Computed values

HfNbCN (R3m) by DFT-PBE -> unit cell volume (hexagonal axes, 12 atoms) 139.1 Å³
DyHfN2 (R-3m) by DFT-r2SCAN -> unit cell volume (hexagonal axes) 154.1 Å³, number of atoms in the cell 12, volume per atom 12.84 Å³
TaNb2VN4 (Pmm2) by DFT-HSE06 -> unit cell volume (Z = 1) 80.99 Å³
Ca2Zr5N8 (C2/m) by DFT-r2SCAN -> unit cell volume (Z = 2) 412.2 Å³
MgAl2Te4 (I-4) by r2SCAN+rVV10 -> unit cell volume (Z = 2) 450.9 Å³, volume per atom 32.21 Å³
AgAuSc2O4 (R-3m) by DFT-r2SCAN -> unit cell volume (hexagonal axes) 331.0 Å³, number of atoms in the cell 24
PaVO5 (Pbcm) by DFT-HSE06 -> unit cell volume (28 atoms) 373.2 Å³, volume per atom 13.33 Å³
YRuSi (P4/nmm) by DFT-HSE06 -> unit cell volume (Z = 2) 114.5 Å³